Simulation summary

Q: What does r2SCAN give for Ti4V3Mn5 in Amm2?
A: The elastic tensor component C44 is 81.2 GPa, the elastic tensor component C55 is 55.3 GPa and the elastic tensor component C66 is 59.2 GPa.

Q: What does HSE06 + SOC give for n-type carriers in Ag2HgGeTeSe3 in Cm?
A: The Seebeck coefficient α for a doping density of 1e+18/cm³ at 300 K is -162 uV/K and the Seebeck coefficient α for a doping density of 1e+19/cm³ at 300 K is -64 uV/K.

Q: What does r2SCAN give for Fe4CoAl2 in I4/mmm?
A: The formation energy is -0.21 eV atom⁻¹.

Task: estimate the r²SCAN+rVV10 result for CdMg2Zn2STe4 in Cm.
Answer: hole effective mass mh* harmonically averaged over directions 0.489 mₑ and formation energy referenced to the Imm2 phases of CdZn4STe4 and CdMg4STe4 11.21 meV atom⁻¹